{"compound": "HfGe2", "space_group": "Fddd", "method": "r²SCAN", "volume-normalized absorption cross section of a small nanosphere in water (400–700 nm) [μm²/μm³]": 11, "volume-normalized absorption cross section of a small nanosphere in water (700–1350 nm) [μm²/μm³]": 5.0}
{"compound": "PdZnZr2", "space_group": "No. 123", "method": "r²SCAN", "volume-normalized absorption cross section of a small nanosphere in water (400–700 nm) [μm²/μm³]": 20, "volume-normalized absorption cross section of a small nanosphere in water (700–1350 nm) [μm²/μm³]": 4.9}
{"compound": "Ba9Ge3N2", "space_group": "No. 164", "method": "r²SCAN", "volume-normalized absorption cross section of a small nanosphere in water (400–700 nm) [μm²/μm³]": 16, "volume-normalized absorption cross section of a small nanosphere in water (700–1350 nm) [μm²/μm³]": 4.7}
{"compound": "Ru2Sn3Ti3", "space_group": "No. 189", "method": "r²SCAN", "volume-normalized absorption cross section of a small nanosphere in water (400–700 nm) [μm²/μm³]": 9.5, "volume-normalized absorption cross section of a small nanosphere in water (700–1350 nm) [μm²/μm³]": 3.5}